First-principles data

| Crystal | Symmetry | Theory | Remark | Formation energy from the elements [eV/atom] |
|---|---|---|---|---|
| MnMo2Al3 | Cmmm | HSE06 | not the ground state | -0.06 |
| Zr2CrAg | P4/nmm | r2SCAN | - | 0.01 |
| ZrMoP | P-62m | r2SCAN | - | -1.07 |
| C20H24Cd2Cl4N2O4 | P-1 | r²SCAN+rVV10 | - | -0.39 |